First-principles data

Calculations on Nb2Co3As6 [C2/m] with r2SCAN+rVV10 yield a net magnetic moment of 0.00 μB per formula unit.